Computed values

Q: What does r²SCAN give for NdOs2B2 (Fddd) (remark: metallic, and in good metals electrons carry most of the heat)?
A: The B/G ratio is 3.13, the longitudinal wave velocity is 4.94 km/s, the v$_t$ is 2.34 km/s, the average sound velocity is 2.63 km/s, the Debye temperature θ$_D$ is 317 K and the minimum lattice thermal conductivity is 0.88 W/(m K).

Q: What does r2SCAN with HSE06 band edges give for a vanadium-for-Zn substitution in tetragonal Zn$_3$BeSe$_4$ (I-42m) (defect at 4d (0, 0.5, 0.25), synthesis conditions under which it forms most readily)?
A: The formation energy at the VBM for charge state -3 is 11.16 eV.